We ran r²SCAN on CeTh5S6 in C2/m and found that its magnetic moment at the Ce site is 0.92 Bohr magnetons.

When Zr2CrPd in P4/mmm is calculated with r²SCAN, the magnetic moment at the Zr site is -0.35 Bohr magnetons and the magnetic moment at the Cr site is 2.31 Bohr magnetons.